Computed values

At the r²SCAN level, Na2HgIn3 (P3m1) shows a unit-cell volume of 154.1 Å³, a number of atoms in the cell of 6 and a volume per atom of 25.69 Å³.

According to PET-OMAD-S (machine-learned potential), BaZnIn (C2/m) has a volume of the conventional unit cell (Z = 4) of 333.2 Å³ and a volume per atom of 27.76 Å³.

At the SevenNet-0 (machine-learned potential) level, Au3Pd2Cu2Al2 (P3m1) shows a volume of the conventional unit cell of 137.8 Å³ and a number of formula units Z of 1.

According to HSE, Ti4C2TeSe (P-6m2) has a unit cell volume of 111.6 Å³, a number of formula units Z of 1 and a volume per atom of 13.95 Å³.

At the PET-MAD-S 1.6 (machine-learned potential) level, CuInSTe (I212121) shows a volume of the unit cell (Z = 4) of 406.9 Å³ and a volume per atom of 25.43 Å³.

According to vdW-DF3-opt2, Na2InAlTe4 (I-4) has a unit-cell volume (16 atoms) of 570.3 Å³.

According to GGA-PBEsol, Lu2Se3 (C2/m) has a conventional cell volume (Z = 4) of 520.5 Å³.

According to HSE, Cu2InGaSe2Te2 (C2) has a volume of the unit cell of 420.2 Å³, a number of formula units Z of 2 and a volume per atom of 26.26 Å³.

At the RPBE level, AgAu2N (P4/mmm) shows a unit cell volume (4 atoms) of 85.62 Å³.

At the GGA-PBEsol level, NaAgIn2Se3Te (P1) shows a cell volume V (Z = 1) of 238.9 Å³.

At the GGA-PBEsol level, alpha-Ga2O3 (R-3c) shows a cell volume V (hexagonal axes, Z = 6) of 291.8 Å³.

According to PET-OMat-S (machine-learned potential), Ag6S2Se (I4/mmm) has a cell volume V of 377.0 Å³ and a number of formula units Z of 2.